DFT-r2SCAN run on AlPd6Ba2P (No. 166) finished: volume = 21.2 Å³ per atom
r2SCAN+rVV10 run on MoCuTe2S6 (No. 11) finished: volume = 20.7 Å³ per atom
DFT-r2SCAN run on IrAsS (No. 29) finished: volume = 16.4 Å³ per atom
r2SCAN+rVV10 run on AlGa7Sb4As4 (No. 6) finished: volume = 25.4 Å³ per atom